Simulation summary

Task: estimate the PET-MAD-S 1.6 (machine-learned potential) result for zinc-blende BP (space group F-43m).
Answer: cell volume V 93.62 Å³ and number of atoms in the cell 8

Task: estimate the DFT-PBEsol result for strontium silver oxide (SrAgO2) (space group Cmmm).
Answer: cell volume V (16 atoms) 240.0 Å³ and volume per atom 15.00 Å³

Task: estimate the DFT-r2SCAN result for the Zr-W-Mo compound ZrW6Mo (space group P4/mmm).
Answer: cell volume V 131.2 Å³ and number of atoms in the cell 8

Q: What does DFT-r2SCAN give for Cu3Ru3NbIr (space group P3m1)?
A: The cell volume V is 217.7 Å³ and the number of atoms in the cell is 16.

Q: What does DFT-HSE06 give for MgGa2GeN4 (space group I-42m)?
A: The cell volume V (Z = 2) is 184.2 Å³.

Task: estimate the DFT-PBEsol result for MoZn8 (space group I4/mmm).
Answer: cell volume V 249.5 Å³ and number of atoms in the cell 18

Q: What does optB86b-vdW give for α-MnMoO4 (space group C2/m)?
A: The cell volume V (Z = 8) is 672.5 Å³.

Q: What does r2SCAN+U give for CoNb3(PO4)6 (space group P1)?
A: The cell volume V (34 atoms) is 477.0 Å³.

Task: estimate the PET-MAD-S 1.6 (machine-learned potential) result for MgHg2PAs (space group P3m1).
Answer: cell volume V (5 atoms) 110.1 Å³ and volume per atom 22.01 Å³

Q: What does MACE-MPA-0 (machine-learned potential) give for AuCu2SiS4 (space group I-42m)?
A: The cell volume V (Z = 2) is 304.0 Å³ and the volume per atom is 19.00 Å³.

Q: What does DFT-PBE give for Al2GaNAs2 (space group P3m1)?
A: The cell volume V is 116.7 Å³ and the number of atoms in the cell is 6.

Q: What does DFT-r2SCAN give for Ge2HfSiO8 (space group Pmmm)?
A: The cell volume V (12 atoms) is 117.4 Å³ and the volume per atom is 9.787 Å³.

Q: What does DFT-r2SCAN give for Tm3ScTe6 (space group Fdd2)?
A: The cell volume V is 2643 Å³ and the number of formula units Z is 8.

Task: estimate the r2SCAN+rVV10 result for lanthanum magnesium aluminum telluride (La2MgAlTe5) (space group Cmc21).
Answer: cell volume V (36 atoms) 1093 Å³

Q: What does PET-OMAD-S (machine-learned potential) give for zinc-blende GeC (space group F-43m)?
A: The cell volume V is 95.08 Å³ and the number of formula units Z is 4.

Task: estimate the r2SCAN+rVV10 result for CaCu5-type ThIr5.
Answer: cell volume V (6 atoms) 104.7 Å³